Within r2SCAN+rVV10, monoclinic Ba$_{6}$Ti$_{4}$O$_{15}$ [No. 6] is found to have an energy of formation of -3.26 eV/atom.
When LaS2 (phase not stated) is measured, the formation enthalpy is -156.7 kcal/mol (298 K). alpha-LaS2 [P21/c] was studied in DFT-r2SCAN, where its energy of formation equals -2.15 eV/atom.
Experiment gives MgO2 (Pa-3) a formation enthalpy of -148.9 kcal/mol (298 K). Within DFT-r2SCAN, orthorhombic magnesium peroxide [No. 61] is found to have an energy of formation of -1.85 eV/atom.
PtAgO2 [P2/m] was studied in SevenNet-l3i5 (machine-learned potential), where its energy of formation equals -0.33 eV/atom.
MgPd2Ga [P4/mmm] was studied in RPA@r2SCAN, where its energy of formation equals -0.73 eV/atom.
Within DFT-r2SCAN, MgNi5Al4 [P4/mmm] is found to have an energy of formation of -0.57 eV/atom.
Within DFT-PBEsol, monoclinic SnPd$_{6}$La$_{2}$Ge [No. 12] is found to have an energy of formation of -0.69 eV/atom.
tetragonal Ni$_{5}$Fe$_{4}$ [No. 139] was studied in DFT-r2SCAN, where its energy of formation equals -0.08 eV/atom.
triclinic C$_{17}$H$_{16}$Cl$_{3}$N$_{3}$O [No. 2] was studied in r2SCAN+rVV10, where its energy of formation equals -0.07 eV/atom.
Within TM, tetragonal In$_{2}$RuHf$_{3}$ [No. 123] is found to have an energy of formation of -0.38 eV/atom.
SrCa2InN [P4/mmm] was studied in r2SCAN+rVV10, where its energy of formation equals -0.73 eV/atom.
Within DFT-r2SCAN, tetragonal PtRh$_{6}$V [No. 123] is found to have an energy of formation of -0.21 eV/atom.